At the RPBE level, the (100) surface plane of osbornite (TiN) shows a ΔE_ads of undissociated H2O at the RPBE level of -0.21 eV.